Simulation summary

Cr4O20Si3Ti5 in No. 5, transition: Néel | HSE06 fit to orders | Weiss temperature θ from exchange constants fitted to HSE06 spin-configuration energies: -208 K